Simulation summary

[r2SCAN+rVV10] tetragonal Y2BiO2(101)/M'-type GdTaO4(001) (remark: this method failed a lab check: work of separation): work of separation = 1.34 J/m²
[r2SCAN+rVV10] body-centered cubic Ta(110)/cubic MgSe(100) (remark: this method failed a lab check: work of separation): work of separation = 1.51 J/m²
[r2SCAN+rVV10] hexagonal CuAlO2(10-10)/cubic ZnSe(100): work of separation = 0.53 J/m², shortest distance across = 2.10 Å, interface dipole = -0.94 eV
[r2SCAN+rVV10] Li(110)/TiB(101): work of separation = 2.54 J/m², work of adhesion (at most twice the metal's surface energy) = 1.10 J/m², contact angle = 0 degrees, spacing = 1.35 Å
[r2SCAN+rVV10] face-centered cubic Al(111)/hexagonal Re(0001): work of separation = 4.86 J/m², shortest distance across = 2.70 Å, contact potential = -1.06 eV
[r2SCAN+rVV10] R-3m Ba3Nb2O8(0001) on P3121 Se(10-10): work of separation = 0.38 J/m², shortest distance across = 2.64 Å, interface dipole = -1.23 eV
[r2SCAN+rVV10] P42/mnm IrO2(110) on P42/mnm ZnF2(110) (remark: this method failed a lab check: work of separation): work of separation = 2.21 J/m²
[r2SCAN+rVV10] P-3m1 SnSe2(0001) on F-43m GaN(111)A: work of separation = 0.76 J/m², shortest distance across = 1.80 Å, interface dipole = 0.43 eV
[r2SCAN+rVV10] hexagonal Pt2Ge(11-21)/D019 Ti3Al(0001): work of separation = 4.61 J/m², shortest distance across = 2.48 Å, contact potential = 0.92 eV
[r2SCAN+rVV10] rhombohedral RbHoO2(10-14)/tetragonal CuGaS2(110): work of separation = 0.750 J/m², shortest distance across = 1.83 Å, interface dipole = -2.24 eV
[r2SCAN+rVV10] CsCl-type TbMg(100)/matlockite-type BaHCl(001) (remark: this method failed a lab check: work of separation): work of separation = 0.57 J/m²
[r2SCAN+rVV10] cubic ScAs(100)/tetragonal SnO2(100) (remark: this method failed a lab check: work of separation): work of separation = 1.04 J/m²
[r2SCAN+rVV10] monoclinic NbAs2(10-1)/hexagonal LaGa2(10-12): work of separation = 2.36 J/m², shortest distance across = 2.54 Å, contact potential = 2.53 eV
[r2SCAN+rVV10] P212121 BeO2H2(001) on P41212 TeO2(101): work of separation = 0.70 J/m², shortest distance across = 1.65 Å, interface dipole = 0.33 eV
[r2SCAN+rVV10] Pt(001) on ZrO2(001) (tetragonal zirconia structure) (remark: this method failed a lab check: a work of adhesion's change between two substrates): work of separation = 1.32 J/m², work of adhesion (at most twice the metal's surface energy) = 1.32 J/m², contact angle = 118 degrees
[r2SCAN+rVV10] B2 TmTl(100)/cubic ZnGa2O4(100) (remark: this method failed a lab check: work of separation): work of separation = 4.77 J/m²